crystal; space group; method; remark; result
AlBiO₃; Pbcm; r²SCAN; -; net moment 0.00 μB/formula unit
Mn₃Na₃P₂Sb; P4/nmm; r²SCAN+rVV10; -; net magnetic moment 0.00 μB per formula unit
SeTe₂; C2/m; r²SCAN+rVV10; -; magnetic moment per formula unit 0.00 μB
Co5PdNi; Cm; GGA-PBE; another spin order may be lower; net magnetisation per formula unit 9.42 μ_B
Ba₃CaO₁₀Ti₄; I4/mmm; HSE; -; total magnetization 0.45 μB per formula unit
GdCl3; P63/m; DFT-LDA; -; total spin moment 7.0 μB/formula unit
NaO₄Re; Pnma; HSE; -; magnetic moment per formula unit 0.00 μB
CoN₃Sr₄; I4/mmm; r²SCAN; -; total spin moment 2.10 μB/formula unit
L10 FePt; -; PBEsol+SOC; -; magnetic moment per formula unit 3.17 μB
BaHf₆KN₉; P312; r²SCAN; -; magnetic moment per formula unit 0.00 μB
F₆Na₂Nb; P4₂/mnm; r²SCAN; -; magnetic moment 1.00 μB per formula unit
Ba₂F₆K; Immm; r²SCAN; -; magnetic moment 1.00 μB/formula unit
Ca₂GaN₄P; Pmn2₁; r²SCAN; -; net moment per formula unit 0.00 μB
CoMn₂O₆; C2/m; HSEsol; not the ground state; total spin moment 7.00 μB per formula unit
AlCr₂La₂N₅; P2₁/c; r²SCAN; -; magnetic moment per formula unit 0.00 μB
GaZn; Cmcm; revTPSS; -; net moment 0.00 μB/formula unit
Mn₄O₅Sr; P1̄; r²SCAN+U; -; total magnetic moment 0.00 μB per formula unit
Ba₂CoO₃; Immm; r²SCAN; other calculations of this phase find no net moment; total magnetization 1.54 μB per formula unit
F₆PtRu; P312; optPBE-vdW; -; total spin moment 0.02 μB per formula unit
Bi₂CeLi₃; C2/m; GAM; another spin order may be lower; total magnetization 1.07 μB per formula unit
PtZn; Pm-3m; r²SCAN; -; total spin moment 0.00 μB/formula unit
F₆NbRb; P4₂/mmc; GGA-PBE; -; total magnetic moment 0.00 μB/formula unit
B2 GaIr; -; r²SCAN; -; total magnetic moment 0.00 μB/formula unit
CrNiP; P6̄2m; TPSS; -; total magnetic moment 2.77 μB per formula unit
Bi₂O₇Os₂; Fd3̄m; r²SCAN; -; total spin moment 0.00 μB per formula unit
Hf₅O₁₂Zn₂; P1̄; PBE0; -; magnetic moment per formula unit 0.00 μB
LiO₄TaZn; Imma; r²SCAN; -; total spin moment per formula unit 0.00 μB
NiO₃Pd₂; C2/m; r²SCAN+U; -; total spin moment 0.10 μB per formula unit
BaP₃Pd₃Sr; Immm; r²SCAN; -; total spin moment 0.00 μB per formula unit
MoO₆Zr₂; P1̄; r²SCAN+U; -; magnetic moment per formula unit 2.00 μB
AlLi₂Tb; Fm3̄m; GGA-PBEsol; 4f moments left out; total spin moment per formula unit 0.00 μB
COs₆Ta₂; Fm3̄m; r²SCAN; -; total magnetic moment per formula unit 0.00 μB